DFT results

AgCuSn (F-43m) was studied in GGA-PBE, where its volume of the unit cell (12 atoms) equals 238.1 Å³.
Within PET-OMAD-S (machine-learned potential), orthorhombic BaSrRh4Ge2As2 (Amm2) is found to have a volume of the unit cell of 396.6 Å³ and a number of formula units Z of 2.
AlSnTe3 (P-31m) was studied in optB86b-vdW, where its volume of the unit cell (10 atoms) equals 322.7 Å³.
Within r2SCAN meta-GGA, orthorhombic ordered Mg0.75Zn0.25Se0.625S0.125Te0.25 (Fmm2) is found to have a volume of the unit cell of 1690 Å³ and a number of atoms in the cell of 64.
rhombohedral VNbCN (R3m) was studied in GGA-PBE, where its volume of the unit cell (hexagonal axes) equals 120.8 Å³, its number of atoms in the cell equals 12 and its volume per atom equals 10.07 Å³.
Al2Ti2O7 (C2/c) was studied in GGA-PBEsol, where its volume of the unit cell (44 atoms) equals 519.8 Å³.
Ti3Co2In3 (P-62m) was studied in GGA-PBEsol, where its volume of the unit cell (Z = 1) equals 128.6 Å³.
tetragonal TaNb2Mo3 (P4/mmm) was studied in GGA-PBEsol, where its volume of the unit cell (Z = 1) equals 97.81 Å³.